Within DFT (LDA), the V_Hf^0 defect in HfRuSb [F-43m] (supercell of 24 atoms) is found to have an average DOS within approximately ±0.4 eV of the Fermi level of 0.851 states/eV per atom. Within DFT-r2SCAN, GaAl [P-1] is found to have an average Bader volume per Ga atom of 19.0 Å^3 and an average Bader volume per Al atom of 14.1 Å^3.